First-principles data

Zn₃Te₂Se (Cc), T = 300 K by r2SCAN+rVV10 -> ω at 50% κ_ph accumulation 35 cm^-1, ω at 90% κ_ph accumulation 85 cm^-1
Ca2NbN3 (Cmce) by r2SCAN meta-GGA -> CBM effective mass 0.61 m_0
CaAu4In2 (I4/mmm), -3% biaxial strain in the (100) plane by DFT (PBEsol) -> average DOS within approximately ±0.2 eV of the Fermi level 0.308 states/eV per atom, strain energy 16.56 meV/atom, average in-plane stress (σ_xx + σ_yy)/2 (tensile > 0) -4.732 GPa
monolayer WSSe (Se side down) on Ni(100) by r2SCAN+rVV10 -> unrelaxed work of adhesion 1.229 J/m^2, interfacial spacing 2.224 Å, work function Φ of the contact 5.055 eV, vacuum level with the sheet relative to that without it -0.104 eV
Cs₂SrPu₂O₇ (I4/mmm) by r2SCAN meta-GGA -> CBM effective mass 8.60 m_0
BaAg₆Ge₂ (P4/mmm), (001) slab by r2SCAN+rVV10 -> surface energy σ 1.02 J/m^2
Ba2CaIr (Immm) by r2SCAN+rVV10 -> average volume of barium atoms by Bader partitioning 40.5 Å^3, average volume of calcium atoms by Bader partitioning 36.7 Å^3, average volume of iridium atoms by Bader partitioning 51.2 Å^3
La₂Zn₂SbAsO₂ (P4mm), (001) slab, terminated by a half-occupied layer of Sb, with 2 Zn beneath, from the bulk band edges by HSE06 hybrid DFT -> surface ionisation energy 5.25 eV
Ti₂CrCo (P4/mmm) by DFT (PBEsol) -> average volume per atom 13.0 A^3/atom
CaAg₆O₈ (Fm3̄m) by r2SCAN meta-GGA -> density of states at the Fermi level 0.50 per eV per atom
In0.6875Ga0.3125P/GaAs on GaAs(001) by HSE06 + SOC -> E_c(GaAs) - E_c(In₀.₆₈₇₅Ga₀.₃₁₂₅P) 0.006 eV, E_v(In₀.₆₈₇₅Ga₀.₃₁₂₅P) - E_v(GaAs) -0.372 eV, calculated E_g(In₀.₆₈₇₅Ga₀.₃₁₂₅P) 1.670 eV, calculated E_g(GaAs) 1.304 eV
ScInSe2 (R-3m) by HSE06 + SOC -> S (undoped, τ ∝ 1/DOS, 300 K) 736 μV/K, S (undoped, τ ∝ 1/DOS, 600 K) 391 μV/K, S (undoped, τ ∝ 1/DOS, 900 K) 271 μV/K
CdTe(110) with a LuRh₂(111) overlayer by r2SCAN+rVV10 with HSE06 band edges (remark: this method failed a lab check: a barrier's change between two metals on one substrate) -> Φ_Bn -0.02 eV, Φ_Bp 1.31 eV
Ga2Al3BSb2As4 (Cm) by DFT (PBEsol) -> average volume per atom 23.1 A^3/atom
BaMgO₄ (C2) by r2SCAN meta-GGA (remark: doubtful) -> harmonic average of the effective mass of holes over crystal directions 2.501 m_0
LaBi₃Ti₃O₁₂ (Pc) by r2SCAN meta-GGA -> maximum longitudinal piezoelectric stress coefficient 6.36 C/m2, effective d_33 along the optimum direction 41.1 pC/N, maximum shear piezoelectric coefficient d 80.2 pC/N, magnitude of d_h 38.1 pC/N, maximum g_33 over all directions 37.9 mV m/N, largest squared thickness coupling factor 22.8 %